{"compound": "Hf2ON2", "space_group": "I4/mmm", "method": "r²SCAN", "thermal expansion contribution to the band gap temperature coefficient at 300 K [meV/K]": -0.10, "lattice expansion contribution to the zero-point renormalization of the band gap [meV]": -15, "thermal expansion (TE) correction to the static-lattice bandgap at 300 K [meV]": -35}
{"compound": "BiGaTe", "space_group": "Pm", "system": "at 300 K", "method": "r2SCAN+rVV10", "median free path of the heat carriers [nm]": 30, "κ-weighted median phonon speed [km/s]": 1.2, "thermal-conductivity-weighted median phonon lifetime [ps]": 28}
{"compound": "melt-quenched amorphous In0.95Ge0.05Ox", "method": "r2SCAN+rVV10", "remark": "a learned potential made the glass", "harmonic heat capacity at 100 K [J g⁻¹ K⁻¹]": 0.166, "harmonic heat capacity at 150 K [J g⁻¹ K⁻¹]": 0.240, "harmonic heat capacity at 200 K [J g⁻¹ K⁻¹]": 0.295, "harmonic heat capacity at 250 K [J g⁻¹ K⁻¹]": 0.336, "harmonic heat capacity at 300 K [J g⁻¹ K⁻¹]": 0.364, "harmonic heat capacity at 400 K [J g⁻¹ K⁻¹]": 0.399}
{"compound": "C13H12N4O9S", "space_group": "P-1", "method": "r2SCAN+rVV10", "nearest-neighbour O–S distance [Å]": 1.44}
{"compound": "GaAl3N4", "space_group": "Pm", "system": "(011) surface, ending in GaAlN2 over Al2N2, from the bulk band edges", "method": "HSE06", "surface electron affinity (EA) [eV]": 1.7}
{"compound": "Ag2ScInO4 (silver scandium indium oxide)", "space_group": "P-3m1", "system": "Sr_Ag, chemical potentials set by the host's decomposition products", "method": "r2SCAN with HSE06 band edges", "formation energy (charge +1, Fermi level at VBM) [eV]": 0.75, "formation energy (charge 0, Fermi level at VBM) [eV]": 2.88}
{"compound": "Ba2Pt5Cu5 intermetallic", "space_group": "Pmmm", "method": "r²SCAN", "average net Bader charge per Ba atom [e]": 1.32, "average net Bader charge per Pt atom [e]": -0.67, "average net Bader charge per Cu atom [e]": 0.14}
{"compound": "HfSnO4 (hafnium tin oxide)", "space_group": "Cmmm", "system": "holes", "method": "HSE06 with spin–orbit coupling", "Seebeck coefficient at 900 K and a carrier concentration of 1e+18 cm⁻³ [μV K⁻¹]": 721, "Seebeck coefficient at 900 K and a carrier concentration of 1e+19 cm⁻³ [μV K⁻¹]": 523, "Seebeck coefficient at 900 K and a carrier concentration of 1e+20 cm⁻³ [μV K⁻¹]": 328, "Seebeck coefficient at 900 K and a carrier concentration of 1e+21 cm⁻³ [μV K⁻¹]": 157}
{"compound": "Na4Al3Ta(PO4)6", "space_group": "P1", "method": "r²SCAN", "electric field gradient (EFG) Vzz at tantalum nuclei [×10²¹ V/m²]": 3.65, "ηQ(Ta)": 0.65, "abs(CQ) for Ta [MHz]": 280, "highest-frequency Ta NQR line [MHz]": 57.3}
{"compound": "ordered BaHf0.5Ti0.5O3", "space_group": "P4mm", "system": "Al_Hf", "method": "r2SCAN with HSE06 band edges", "emission linewidth at 300 K for electron capture by the 0 charge state [eV]": 0.66}
{"compound": "CdSiPAs", "space_group": "Cc", "system": "Hg substituting for Cd, 1 in 8", "method": "r²SCAN", "unit-cell edge length a [Å]": 8.207, "b lattice parameter [Å]": 8.212, "c [Å]": 6.698, "average of the 4 shortest interatomic distances from the doping site [Å]": 2.610, "ΔV_atom/V_atom [%]": 0.000}
{"compound": "ZrSSe", "space_group": "P2_1/m", "system": "biaxial ε∥ = -0.75%, (100) plane", "method": "HSE06+D3", "volume per atom [Å³ per atom]": 24}